r²SCAN run on In-doped Cu at 650 K finished: free energy of grain boundary segregation = -0.561 eV, ΔE_seg (deepest site) = -0.925 eV, excess volume per solute atom = 9.811 Å³